| crystal | space group | theory | unit cell volume (hexagonal axes, Z = 3) [Å³] |
|---|---|---|---|
| Mg3Al2S5Se | R3 | r2SCAN | 773.8 |